Computed values

Compound & Space group & Functional & Remark & Result \\
\hline
MnFe3C4 & Pmm2 & PET-OMat-S (machine-learned potential) & - & volume of the conventional unit cell 62.70 Å³; number of formula units Z 1 \\
W3ReS4Se4 & P3m1, No. 156 & rev-vdW-DF2 & - & volume of the conventional unit cell 232.6 Å³; number of atoms in the cell 12 \\
Cs2NaSbSe4 & I-42m, No. 121 & GGA-PBEsol & - & volume of the conventional unit cell 546.2 Å³; number of formula units Z 2; volume per atom 34.14 Å³ \\
Mn3PtPdNi7 & Fmmm, No. 69 & GGA-PBEsol & - & volume of the conventional unit cell 1116 Å³; number of formula units Z 8; volume per atom 11.62 Å³ \\
FeTi2Ga2 & P4/mbm & r2SCAN meta-GGA & doubtful & volume of the conventional unit cell 152.7 Å³; number of formula units Z 2 \\
lanthanum hafnate (La2Hf2O7) & C2/m, No. 12 & SCAN+rVV10 & - & volume of the conventional unit cell (Z = 2) 388.4 Å³; volume per atom 17.65 Å³ \\
CaCd & Fd-3m, No. 227 & DFT-LDA & - & volume of the conventional unit cell (Z = 8) 363.7 Å³ \\
TiMoC & R3m, No. 160 & GGA-PBEsol & - & volume of the conventional unit cell (hexagonal axes) 112.3 Å³; number of atoms in the cell 9 \\
fresnoite-type K2V3O8 & - & r²SCAN+U & - & volume of the conventional unit cell (Z = 2) 419.6 Å³ \\
Na2CuCoF6 & P-1, No. 2 & r2SCAN meta-GGA & - & volume of the conventional unit cell (20 atoms) 231.8 Å³ \\
bcc iron & Im-3m, No. 229 & optB88-vdW & - & volume of the conventional unit cell 22.45 Å³; number of atoms in the cell 2 \\
CoCu5 & C2/m, No. 12 & r²SCAN+rVV10 & - & volume of the conventional unit cell 136.3 Å³; number of formula units Z 2; volume per atom 11.36 Å³ \\
CaMgP2Se6 & R3, No. 146 & r²SCAN+D3(BJ) & - & volume of the conventional unit cell (hexagonal axes, 30 atoms) 756.6 Å³ \\
Cs3Pr2NdSe6 & C2/m, No. 12 & r²SCAN+rVV10 & - & volume of the conventional unit cell 829.2 Å³; number of formula units Z 2; volume per atom 34.55 Å³ \\
Sr5Ag2O8 & I4/mmm & r2SCAN meta-GGA & - & volume of the conventional unit cell 449.4 Å³; number of atoms in the cell 30 \\
Hg4SeTe3 & R3m, No. 160 & r²SCAN+D4 & - & volume of the conventional unit cell (hexagonal axes) 807.0 Å³; number of formula units Z 3 \\
Rb4SnPbAs4 & I222, No. 23 & r²SCAN+rVV10 & - & volume of the conventional unit cell (Z = 2) 736.9 Å³ \\
CaLa2Ga3 & P4/mmm, No. 123 & r2SCAN meta-GGA & - & volume of the conventional unit cell 156.1 Å³; number of formula units Z 1; volume per atom 26.02 Å³ \\
Bi2InSb3Te9 & Cm & PBE+D3(BJ) & - & volume of the conventional unit cell 957.8 Å³; number of atoms in the cell 30 \\
TaMo3Ru10Co2 & I4/mmm, No. 139 & GGA-PBEsol & - & volume of the conventional unit cell 432.5 Å³; number of atoms in the cell 32; volume per atom 13.52 Å³ \\
In3BP2Sb2 & Pmm2, No. 25 & r2SCAN meta-GGA & - & volume of the conventional unit cell 206.7 Å³; number of atoms in the cell 8; volume per atom 25.84 Å³ \\
orthorhombic perovskite CaVO3 & - & r²SCAN+U & - & volume of the conventional unit cell 215.4 Å³; number of atoms in the cell 20 \\
In3Ga2SbAs4 & Cm, No. 8 & PBEsol+D3 & - & volume of the conventional unit cell 541.2 Å³; number of atoms in the cell 20; volume per atom 27.06 Å³ \\
NbWRu6Si4 & I4/mmm, No. 139 & HSE06 hybrid DFT & - & volume of the conventional unit cell (24 atoms) 313.8 Å³ \\
Ni2CuTi & I4/mmm & GGA-PBEsol & - & volume of the conventional unit cell (Z = 2) 92.99 Å³ \\
tellurium (Te) & C2/m, No. 12 & r2SCAN meta-GGA & - & volume of the conventional unit cell 196.2 Å³; number of atoms in the cell 6 \\
Ag4SrAs2 & R-3m, No. 166 & MS-B86bl & - & volume of the conventional unit cell (hexagonal axes) 441.4 Å³; number of formula units Z 3 \\
Cs2TiS3 & Cmcm, No. 63 & r²SCAN+rVV10 & - & volume of the conventional unit cell (Z = 4) 735.6 Å³ \\
KVMo2O9 & Cm & r2SCAN meta-GGA & - & volume of the conventional unit cell (Z = 2) 364.3 Å³ \\
Zr3Si3N8 & P-6, No. 174 & MACE-MPA-0 (machine-learned potential) & - & volume of the conventional unit cell 189.6 Å³; number of formula units Z 1; volume per atom 13.54 Å³ \\
antiperovskite Sc3AlC & Pm-3m & DFT-LDA & - & volume of the conventional unit cell 86.58 Å³; number of formula units Z 1 \\
Hg2Mg5CdTe8 & Pm & GGA-PBEsol & - & volume of the conventional unit cell (16 atoms) 540.7 Å³ \\